First-principles data

SnCdO₃ [#12] / PBEsol / cell volume (20 atoms) 279.3 Å³
Eu₄BaCl₁₀ [#139] / PBE+U / cell volume 894.3 Å³ / number of atoms in the cell 30